crystal  symmetry  system  method  remark  result  lab value
Ti5Al2CN2  R-3m  neutral Ti vacancy (next to 3 N), 40-atom cell, from the pure elements  TM  doubtful: it includes the strain energy of another functional's geometry  energy of formation 3.64 eV  -
C4H10Cl2N10Zn  C2/c  -  r²SCAN  -  r2SCAN band gap without spin-orbit coupling 4.70 eV  -
Cs2NaInH6  Fm-3m  -  r²SCAN  -  elastic constant C11 38.3 GPa; elastic constant C12 16.1 GPa; elastic constant C44 22.7 GPa  -
Tl2AlF5  P4/mmm  -  HSE06  -  calculated energy band gap 4.91 eV  -
LiTaF6  Fm-3m  on the lattice of LiVF6  HSE06  -  calculated energy band gap 8.52 eV  -
Pd12GeBi3  P4/mmm  -  r²SCAN  -  Pd 4d PDOS at EF (states/eV/Pd atom) 0.52; Ge 4s PDOS at EF (states/eV/Ge atom) 0.050; Ge 4p PDOS at EF (states/eV/Ge atom) 0.39; Bi 6s PDOS at EF (states/eV/Bi atom) 0.056; Bi 6p PDOS at EF (states/eV/Bi atom) 1.02  -
Au3Bi  Pmmn  -  r²SCAN  -  reflectivity (450 nm) 62 %; reflectivity (550 nm) 60 %; reflectivity (633 nm) 62 %; reflectivity (650 nm) 63 %  -
TbDyNBrCl2  C2/m  -  r²SCAN+rVV10  -  electron effective mass m* 1.10 mₑ  -
Hf4Rh3Cu  I4/mmm  -  r²SCAN  -  E_form -0.69 eV per atom  -
C2/c Lu2SiO5(11-1) on F-43m InSb(111)A  -  -  r²SCAN+rVV10  -  work of separation W_sep 0.71 J/m^2; minimum interfacial distance 2.31 Å  -
CoCu  P-6m2  -  r²SCAN  -  cell volume per atom 11.2 Å3/atom  -
Hg3Se2Br2  C2/m  -  r²SCAN+rVV10  -  elastic constant C11 32.7 GPa; elastic constant C12 19.4 GPa; elastic constant C13 21.5 GPa; elastic constant C22 30.3 GPa; elastic constant C23 26.2 GPa; elastic constant C33 38.8 GPa  -
BaCa2Mg  P4mm  -  r²SCAN  -  compression modulus 16 GPa  -
jadarite (NaLiHSiB3O8)  -  -  r²SCAN  -  hole mass along an axis tilted 7° from [10−1] 8.8 mₑ; hole mass along an axis tilted 2° from [101] 12 mₑ; hole effective mass along b 21 mₑ  -
Cd2SeTe  Pmm2  Bi substituting for Se (site 2 of 3), 1 in 6  r²SCAN  -  a-axis length 4.506 Å; length of lattice vector b 4.470 Å; c 19.45 Å; average distance from the impurity site to the 4 nearest atoms 2.857 Å; per-atom volume change ΔV/V0 2.265 %  -
K2TiSe3  C2/c  -  r²SCAN+rVV10 shifted to the HSE06 gap  -  refractive index at 589 nm normal to the ab plane 2.45; na(589 nm) 2.47; refractive index at 589 nm for light polarized along b 2.65  -
Sr(OH)Br  C2/m  -  r²SCAN  -  electric field gradient Vzz at Br 1.90 ×10²¹ V/m²; η of the EFG at Br 0.02; magnitude of e²qQ/h at the Br site 14.1 MHz; maximum bromine nuclear quadrupole resonance (NQR) frequency 7.07 MHz  -
Sb2Se3  P21/c  -  r²SCAN and r²SCAN+rVV10  -  optical dielectric constant 10.8; ionic contribution to the dielectric constant 8.66; index of refraction (n) 3.28; Δn 0.690; sub-gap reflectivity R 0.284; electronic part of the polarisability (αel) 26.2 Å³ per formula unit  Sb2Se3 (Pnma): electronic permittivity 13.7 (along a, 300 K, infrared reflectance), refractive index 4.939 (at 800 nm, crystalline state, ellipsometry)
Ca4NiZn  C2/c  -  r²SCAN  -  Ni local moment 0.26 μB; Zn local moment 0.04 μB  -
La2Pt6AlSi  Pmmn  -  r²SCAN  -  interband ε2 at 3 eV 11; interband ε2 at 5 eV 7.4  -
RbLiHfS3  Cmcm  -  r²SCAN  -  cohesive energy per atom with spin-orbit coupling (SOC) 4.58 eV per atom  -
SrAlZn2Si2  P-3m1  on the lattice of SrMgZn2Si2  BEEF-vdW  -  N(E) within ~0.2 eV of EF 0.265 states/eV per atom  -
Ba3LaInW2O12  R3m  -  r²SCAN  -  r2SCAN band gap without spin-orbit coupling 3.40 eV  -
CaAu8Sn2  Immm  -  r²SCAN  -  ε1 at 633 nm -16; imaginary relative permittivity (2nk) at 633 nm 19  -